DFT results

r2SCAN+rVV10 run on Pt(100)/MoSi2(001), coincidence cell 3 finished: interfacial work of separation = 5.30 J m⁻², smallest cross-interface atomic separation = 2.23 Å, contact potential difference (CPD) = 1.20 eV